[r2SCAN+rVV10 with HSE06 band edges] Sb2TeSe2(0001)/Ba2SnO4(001): conduction offset (film less substrate) = -3.45 eV
[HSE06 + SOC] IrSbSe in Pca21, #29, holes: highest power factor over relaxation time (300 K) = 30 ×10¹⁰ W/(m K² s), highest power factor over relaxation time (600 K) = 57 ×10¹⁰ W/(m K² s), highest power factor over relaxation time (900 K) = 69 ×10¹⁰ W/(m K² s)
[r2SCAN + SOC] SrCa5Se6 in C2/m, #12, holes: highest power factor over relaxation time (300 K) = 5.8 ×10¹⁰ W/(m K² s), highest power factor over relaxation time (600 K) = 16 ×10¹⁰ W/(m K² s), highest power factor over relaxation time (900 K) = 29 ×10¹⁰ W/(m K² s)
[hybrid DFT (HSE06)] ordered W0.5Mo0.5Si1.25Ge0.75 in I4mm, #107: density of states within about 0.4 eV of the Fermi level = 0.078 states/eV per atom, energy of mixing from WMoGe4 and WMoSi4 in the P4/mmm structure = 20.54 meV/atom
[DFT (r2SCAN)] alpha-gallium germanium telluride: shear modulus = 17 GPa, Young's modulus = 41 GPa
[r2SCAN+rVV10] Li3SbSe4 (100) surface in Pna21, #33: surface ionization energy = 5.6 eV
[DFT (r2SCAN)] SrVTeO6 in P312, #149: vibrational free energy (50 K) = 69 meV/atom, vibrational free energy (100 K) = 67 meV/atom, vibrational free energy (200 K) = 58 meV/atom, vibrational free energy (298 K) = 41 meV/atom, vibrational free energy (600 K) = -46 meV/atom, vibrational free energy (1000 K) = -215 meV/atom
[r2SCAN+rVV10 and r2SCAN] GaSe2 in P1, #1 (remark: signs depend on the cell's orientation): piezoelectric stress coefficient (e11) = -0.07 C/m², piezoelectric stress coefficient (e12) = 0.17 C/m², piezoelectric stress coefficient (e13) = 0.01 C/m², piezoelectric stress coefficient (e14) = 0.03 C/m², piezoelectric stress coefficient (e15) = -0.08 C/m², piezoelectric stress coefficient (e16) = 0.14 C/m²
[hybrid DFT (HSE06)] Ag2Cu3 in R-3m, #166: computed band gap = 0.0 eV
[DFT (r2SCAN)] Pr2O3 in Ia-3: formation energy = -3.5 eV per atom [experiment: formation enthalpy = -1827.6 kJ/mol (cubic, 298 K)]
[r2SCAN with HSE06 band edges] Sr2ZnS3 in Pnma, #62, native S interstitial (S_i): zero phonon line (hole capture at charge -2) = 2.45 eV, relaxation energy (hole capture at charge -2) = 0.89 eV, mean phonon energy (hole capture at charge -2) = 24 meV, lower bound on the Huang Rhys factor (hole capture at charge -2) = 37.8, classical barrier to nonradiative capture (hole capture at charge -2) = 0.69 eV, emission peak if radiative (hole capture at charge -2) = 1.56 eV
[r2SCAN+rVV10] BaCu3Te3 in P63/m: absorption of a small sphere in water (400 to 700 nm) = 4.5 μm²/μm³, absorption of a small sphere in water (700 to 1350 nm) = 12 μm²/μm³